Calculated properties

[r2SCAN] tetragonal CuRh4Zn3 (space group I4/mmm): energy above the hull (EAH) = 47 meV/atom, cohesive energy = 4.04 eV/atom, total DOS at the Fermi energy = 0.95 per eV per atom, unrenormalized Sommerfeld coefficient γ_0 = 17.84 mJ/(mol K²), volumetric mass density = 10.58 g/cm3